First-principles data

formula  symmetry  functional  result
PtCo₂W  I4̄m2  r²SCAN  unit cell volume (8 atoms) 104.2 Å³
Hf₇MgO₆N₆  Pa3̄  r²SCAN  unit cell volume (Z = 4) 993.6 Å³; volume per atom 12.42 Å³
InAlPAs  R3m  PET-MAD-S 1.6 (machine-learned potential)  unit cell volume (hexagonal axes, 24 atoms) 582.7 Å³
natroxalate (disodium oxalate)  -  r²SCAN+rVV10  unit cell volume 182.1 Å³; number of atoms in the cell 16